DFT results

CsRu(SO4)2 (space group R-3) by DFT-HSE06 => sizes of the largest moments within atomic spheres (Ru) 0.66 μB
KMn(HSO$_4$)(SO$_4$)·2H$_2$O (space group P1) by DFT-HSE06 => sizes of the largest moments within atomic spheres (Mn) 4.28 μB
AgCuF$_6$Ga (space group C2/c) by DFT-HSE06 => sizes of the largest moments within atomic spheres (Cu) 0.83 μB
LaU2O7 (space group P21/m) by DFT-HSE06 => sizes of the largest moments within atomic spheres (U) 0.86 μB
NiTe$_2$Y (space group P2/m) by DFT-HSE06 => sizes of the largest moments within atomic spheres (Ni) 0.87 μB
AgBiCl$_6$K (space group C2) by DFT-HSE06 => sizes of the largest moments within atomic spheres (Ag) 0.43 μB, sizes of the largest moments within atomic spheres (Cl) 0.13 μB
Ca$_2$Cl$_8$MnSn (space group P2/m) by DFT-HSE06 => sizes of the largest moments within atomic spheres (Mn) 4.51 μB
BeCrF$_6$Sn (space group P1) by DFT-HSE06 => sizes of the largest moments within atomic spheres (Cr) 3.10 μB
EuO$_7$Si$_2$V (space group C2) by DFT-HSE06 => sizes of the largest moments within atomic spheres (Eu) 5.92 μB, sizes of the largest moments within atomic spheres (V) 1.49 μB
KLiFe2Br8 (space group P-3) by DFT-HSE06 => sizes of the largest moments within atomic spheres (Fe) 3.92 μB, sizes of the largest moments within atomic spheres (Br) 0.15 μB
AgMgO$_7$P$_2$ (space group C2) by DFT-HSE06 => sizes of the largest moments within atomic spheres (Ag) 0.56 μB
Ga$_2$NiO$_4$ (space group P4$_1$22) by DFT-HSE06 => sizes of the largest moments within atomic spheres (Ni) 1.70 μB
Ba$_2$NbO$_6$Sr (space group P2$_1$/c) by DFT-HSE06 => sizes of the largest moments within atomic spheres (O) 0.26 μB